1. MgHgZn2S4 in I-42m, F_S: r2SCAN with HSE06 band edges transition level above valence band (+1/-1) 1.91 eV, transition level below conduction band (+1/-1) 0.77 eV
2. Sr3AlSb3 in Cmce, V_Sb, site 16g at 0.16 0.21 0.62: r2SCAN+rVV10 with HSE06 band edges (remark: further charges may be stable) transition level above valence band (+2/+1) 0.14 eV, transition level below conduction band (+2/+1) 0.88 eV
3. monoclinic HfO2 in P21/c, Lu on Hf's site next to N on O's site: DFT (r2SCAN) (remark: the host may rearrange around Lu_Hf–N_O(+5); Lu_Hf–N_O(+5) may not be converged; the host may rearrange around Lu_Hf–N_O(+4)) transition level above valence band (+5/+4) -0.54 eV
4. BaCu2GeSe4 in P3121, interstitial H: hybrid DFT (HSE06) transition level above valence band (+1/-1) 0.74 eV, transition level below conduction band (+1/-1) 0.93 eV
5. Zn2SeS in R3m, Se_i: r2SCAN with HSE06 band edges transition level above valence band (+1/0) 0.38 eV
6. Ba2SrTeO6 in R-3, K_Ba: r2SCAN with HSE06 band edges transition level above valence band (0/-1) 1.03 eV, transition level below conduction band (0/-1) 4.25 eV
7. Tb3Cu3Sb4 in I-43d, V_Tb: r2SCAN with HSE06 band edges (remark: 4f levels left out) transition level above valence band (0/-1) 0.01 eV, transition level below conduction band (0/-1) 0.56 eV, transition level above valence band (-1/-2) 0.05 eV, transition level below conduction band (-1/-2) 0.52 eV, transition level above valence band (-2/-3) 0.12 eV, transition level below conduction band (-2/-3) 0.46 eV
8. gallium niobate in C2/m, V_Ga: r2SCAN with HSE06 band edges transition level above valence band (+2/+1) 1.21 eV, transition level below conduction band (+2/+1) 3.91 eV, transition level above valence band (+1/0) 1.88 eV, transition level below conduction band (+1/0) 3.25 eV